Simulation summary

With PET-OMat-S (machine-learned potential), we obtain for orthorhombic Al1 Fe2 (Cmmm, orthorhombic) a cell volume V (Z = 2) of 74.90 Å³. Calculations on trigonal Ge4 Pb7 Si1 (P3m1, trigonal) with GGA-PBEsol yield a cell volume V of 383.2 Å³, a number of atoms in the cell of 12 and a volume per atom of 31.94 Å³.